{"formula": "perovskite AlTi₃C", "xc": "GAM", "lowest optical-branch frequency at the BZ center (negative for an imaginary mode) [cm^-1]": 153.4}
{"formula": "CuP4N7", "sg": "Pmn21", "case": "electrons", "xc": "r²SCAN with spin–orbit coupling", "Seebeck coefficient (1e+18 cm⁻³ doping, 600 K) [μV K⁻¹]": -756, "Seebeck coefficient (1e+19 cm⁻³ doping, 600 K) [μV K⁻¹]": -557, "Seebeck coefficient (1e+20 cm⁻³ doping, 600 K) [μV K⁻¹]": -360, "Seebeck coefficient (1e+21 cm⁻³ doping, 600 K) [μV K⁻¹]": -166}
{"formula": "Ba₅PN₅", "sg": "C2/m, monoclinic", "xc": "r2SCAN", "plasma frequency [eV]": 0.69, "root-mean-square Fermi velocity [×10⁵ m/s]": 1.62, "ρ0λ product [×10⁻¹⁶ Ω m²]": 183, "minimum plasma frequency [eV]": 0.33, "maximum Drude plasma frequency [eV]": 1.06, "best-axis ρλ [×10⁻¹⁶ Ω m²]": 83.2}
{"formula": "Rb₃CsSe₂", "sg": "Pmc2₁, orthorhombic", "xc": "r²SCAN+rVV10", "Cs RMS displacement per axis at 0 K [Å]": 0.053, "Rb RMS displacement per axis at 0 K [Å]": 0.058, "Se RMS displacement per axis at 0 K [Å]": 0.055}
{"formula": "Sn₅Sc₂", "sg": "Pmmn, orthorhombic", "xc": "r2SCAN", "occupation n_3d per Sc atom": 2.0, "mean energy of the filled scandium 3d states measured from the Fermi level [eV]": -1.67, "occupation n_5s per Sn atom": 1.5, "mean energy of the filled tin 5s states measured from the Fermi level [eV]": -7.26, "occupation n_5p per Sn atom": 2.7, "mean energy of the filled tin 5p states measured from the Fermi level [eV]": -3.05}
{"formula": "Mn₂B₃(170) slab", "sg": "Cmcm, orthorhombic", "xc": "r2SCAN", "work function Φ [eV]": 4.78}
{"formula": "WCuSr₂O₆", "sg": "C2/m, monoclinic", "xc": "r2SCAN", "formation energy per atom [eV per atom]": -2.50}
{"formula": "Cs2ZrI6", "sg": "Fm-3m", "case": "on the lattice of Cs2UI6", "xc": "PBEsol", "average nearest-neighbor distance [Å]": 3.143, "mean bond length between the Zr site and its 6 nearest neighbours [Å]": 2.854}
{"formula": "In2S3", "sg": "C2/m", "xc": "r²SCAN shifted to the HSE06 gap", "refractive index at 589 nm normal to the ab plane": 2.71, "refractive index at 589 nm for light polarized along b": 2.75, "refractive index at 589 nm for light polarized along a": 2.84, "measured": "In2S3 (γ, P-3m1): refractive index 3.06 (300 K, As-doped)"}
{"formula": "monolayer PbI2 on PtTe2", "xc": "r²SCAN+rVV10", "unrelaxed work of separation W_sep [J/m2]": 0.190, "monolayer–substrate separation [Å]": 3.70, "contact work function [eV]": 4.38, "vacuum level (VL) shift due to the added sheet [eV]": -0.0835}
{"formula": "Cmcm ZrSi2(021) on Ia-3 La2O3(110)", "xc": "r²SCAN+rVV10", "minimum interfacial distance [Å]": 1.71, "interfacial dipole shift [eV]": 3.09}
{"formula": "WYN₃", "sg": "C2/c, monoclinic", "case": "at T = 600 K", "xc": "r2SCAN", "lattice component of thermal conductivity (κl) [W m-1 K-1]": 3.6, "lattice thermal conductivity κl in the absence of isotopic disorder [W m-1 K-1]": 3.6, "lattice thermal conductivity at a grain size of 100 nm [W m-1 K-1]": 2.9, "lattice thermal diffusivity [mm²/s]": 1.5, "isochoric heat capacity Cv [MJ/(m³ K)]": 2.47, "anharmonic linewidth/frequency (heat-capacity-weighted, %)": 3.7}